DFT results

Formula & Symmetry & Method & Result \\
\hline
orthorhombic NbMn$_2$Rh$_3$ & Cmmm, no. 65 & DFT (r2SCAN) & average net Bader charge per Nb atom 1.40 e; average net Bader charge per Mn atom 0.77 e; average net Bader charge per Rh atom -0.98 e \\
orthorhombic Hf$_3$Ir$_2$Si$_3$ & Cmcm, no. 63 & DFT (r2SCAN) & average net Bader charge per Hf atom 1.57 e; average net Bader charge per Ir atom -1.97 e; average net Bader charge per Si atom -0.25 e \\
tetragonal BaMg$_9$Al$_2$ & I4$_1$/amd, no. 141 & DFT (r2SCAN) & average net Bader charge per Ba atom 1.09 e; average net Bader charge per Mg atom 0.80 e; average net Bader charge per Al atom -3.99 e \\
orthorhombic La$_3$Mg$_2$In$_3$ & Immm, no. 71 & DFT (r2SCAN) & average net Bader charge per La atom 1.00 e; average net Bader charge per Mg atom 1.03 e; average net Bader charge per In atom -1.69 e \\
CaPd3Sn2 & Pnma & DFT (r2SCAN) & average net Bader charge per Ca atom 1.41 e; average net Bader charge per Pd atom -0.70 e; average net Bader charge per Sn atom 0.35 e \\
cubic Sc$_2$CuGa & Fm$\bar{3}$m, no. 225 & DFT (r2SCAN) & average net Bader charge per Sc atom 1.48 e; average net Bader charge per Cu atom -1.26 e; average net Bader charge per Ga atom -1.69 e \\
tetragonal ordered Ni$_3$Sn$_{0.75}$Ge$_{0.25}$ & P4/mmm, no. 123 & DFT (r2SCAN) & average net Bader charge per Ni atom -0.16 e; average net Bader charge per Sn atom 0.58 e; average net Bader charge per Ge atom 0.21 e \\
HoPtGe & Pnma & DFT (r2SCAN) & average net Bader charge per Ho atom 1.69 e; average net Bader charge per Pt atom -1.50 e; average net Bader charge per Ge atom -0.19 e \\